Formula & Space group & Case & Functional & Remark & Calculated E_g [eV] \\
\hline
SrAuGa & Imm2 & - & r²SCAN & - & 0.0 \\
YCo & R3̄m & - & r2SCAN+rVV10 & - & 0.0 \\
La2Sn2Te & R-3m & - & HSEsol+SOC & - & 0.0 \\
double perovskite Sr₂NdBiO₆ & - & - & HSE06 & 4f levels left out & 3.6 \\
AgRhF5 & C2/c & - & HSE06 & - & 0.4 \\
IrAsP & P2₁ & - & HSE06 & - & 1.2 \\
Rb₂SrSn₂S₄ & C2/m & -1% biaxial strain in the (001) plane & HSE06 & - & 1.3 \\
Cu2ZnSiTe2S2 & Fmm2 & - & r²SCAN & - & 0.4 \\
MgMn3Te4 & P4/nmm & - & HSE06 & - & 0.8 \\
ordered Mg₀.₂Zn₀.₈Se & P3m1 & - & HSE06 & - & 2.6 \\
Lu₆In₅CrO₁₈ & Cm & - & r2SCANh & - & 2.2 \\
NaAgTlAlS₄ & I4̄ & on the lattice of CuAgTlAlS4 & mBJ & - & 2.1 \\